DFT results

PET-OMat-S (machine-learned potential) run on layered LiNbO2 finished: volume of the conventional unit cell (Z = 2) = 78.83 Å³
r2SCAN meta-GGA run on Mg4AgZn3 in R-3m finished: unit cell volume (hexagonal axes, 24 atoms) = 420.0 Å³
MACE-MPA-0 (machine-learned potential) run on Ti3HfCN3 in P4mm finished: volume of the unit cell = 83.02 Å³, number of atoms in the cell = 8
HISS run on Y7Ni2Te2 in Imm2 finished: unit-cell volume = 587.8 Å³, number of atoms in the cell = 22
r2SCAN+rVV10 run on V2ZrS5Te in P3m1 finished: unit-cell volume = 185.5 Å³, number of atoms in the cell = 9
DFT-LDA run on CaCoRuGe2 in I-4m2 finished: unit cell volume (10 atoms) = 164.4 Å³, volume per atom = 16.44 Å³
r2SCAN+rVV10 run on ScHf5CuTe2 in Amm2 finished: unit cell volume = 371.0 Å³, number of formula units Z = 2
SevenNet-l3i5 (machine-learned potential) run on B2 RhMg finished: cell volume V = 30.58 Å³, number of formula units Z = 1, volume per atom = 15.29 Å³
r2SCAN meta-GGA run on NiBe3 in Pm-3m finished: unit cell volume = 33.52 Å³, number of atoms in the cell = 4
r2SCAN meta-GGA run on Zr2PtPdAl2 in Amm2 finished: volume of the conventional unit cell = 206.5 Å³, number of formula units Z = 2
r2SCAN meta-GGA run on HfSi in Cmcm finished: cell volume = 134.9 Å³, number of formula units Z = 4
DFT (PBE) run on GaScSi2O7 in C2 finished: cell volume V = 245.9 Å³, number of formula units Z = 2
r2SCAN+rVV10 run on KCd4Ga5S12 in P1 finished: conventional cell volume = 512.4 Å³, number of formula units Z = 1
PET-OMat-S+D3(BJ) (machine-learned potential) run on InGa4As2P3 in P1 finished: conventional cell volume (10 atoms) = 222.3 Å³
HSE06 hybrid DFT run on IrPtAl4 in C2/m finished: unit cell volume = 170.8 Å³, number of formula units Z = 2
DFT (PBEsol) run on LuScSi in I4/mmm finished: unit cell volume = 252.5 Å³, number of atoms in the cell = 12, volume per atom = 21.05 Å³